crystal; symmetry; case; functional; result
Sr4Sb2O; I4mm; -; r²SCAN; hole effective mass (harmonic mean over directions) 0.319 m₀
HgCd6S3Se4; R3m; -; r²SCAN; E_form -0.57 eV per atom
BaSrSbI; R3m; (11-20) surface, 9.8 Å film; HSE; calculated minimum direct band gap 1.663 eV
HoB2C2; P4/mbm; -; r²SCAN; intrinsic resistivity at 300 K 17.0 μΩ cm